First-principles data

Compound & Space group & Functional & Plasma frequency [eV] & Square root of the mean-square Fermi velocity [×10⁵ m/s] & Product of resistivity and mean free path [×10⁻¹⁶ Ω m²] & min. plasma freq. [eV] & Highest plasma frequency ω$_{p}$ in any direction [eV] & ρ × λ (best axis) [×10⁻¹⁶ Ω m²] \\
\hline
Pt5Cu2Ga & Pbam & r²SCAN & 4.07 & 4.03 & 13.4 & 3.39 & 4.39 & 11.5 \\
CaLa$_{2}$Au$_{6}$ & P6/mmm & r²SCAN & 4.53 & 5.41 & 14.3 & 3.57 & 4.94 & 12.8 \\